crystal, space group, system, theory, formation energy per atom [eV per atom], experiment
AcAgO2, P63/mmc, -, r2SCAN, -2.32, -
Na₂O₂, Pa3̄, -, r2SCAN, -1.13, "Na2O2 (hexagonal, P-62m): formation enthalpy -513.2 kJ/mol (298 K)"
EuHfZr₂N₄, R3̄m, -, r2SCAN, -1.83, -
Cs₂LaBiSe₄, R3̄m, -, HSE06+D3, -1.48, -
Al2VO4(PO4), P3221, -, r2SCAN+U, -2.85, -
KCrGeTe₃, P3̄1m, -, PBE, -0.35, -
RbMg₂BiTe, I4mm, -, r2SCAN+rVV10, -0.82, -
SrRh₄P₃, P4/mmm, -, r2SCAN, -0.97, -
Pd4P, I422, -, r2SCAN, -0.38, -
Ca₃PbSe₄, Pm3̄m, -, PBEsol, -1.66, -
Cs₃Cl₂, R3̄m, -, r2SCAN+rVV10, -1.81, -
CaMgC, P4/nmm, -, r2SCAN+rVV10, 0.17, -
HfMoN₂, P6̄m2, -, LDA, -1.51, -
Mo4O9, P3m1, -, r2SCAN+rVV10, -1.89, -
TmIrPtSi2, P4/nmm, -, PBE, -1.08, -
AgAl₃Te₅, P2₁, -, r2SCAN, -0.48, -
Ca2MnSbO6, P21/m, -, r2SCAN+U, -2.53, -
CoCu, Cmme, -, PBE, 0.12, -
Na₂BaPb, F4̄3m, -, r2SCAN, -0.38, -
La₃BN, P3m1, -, r2SCAN+rVV10, -0.52, -
BiCd₂As₃Cl₄, Pm, -, r2SCAN+D4, -0.82, -
CsNiMoCl₆, P6̄m2, -, r2SCAN+U+rVV10, -1.42, -
BaNi2GeP, Pnma, no spin, r2SCAN+rVV10, -0.72, -
ZrO₂, P4₂/nmc, -, vdW-DF3-opt2, -3.65, "ZrO2 (baddeleyite, P21/c): formation enthalpy -1097.5 kJ/mol (298 K)"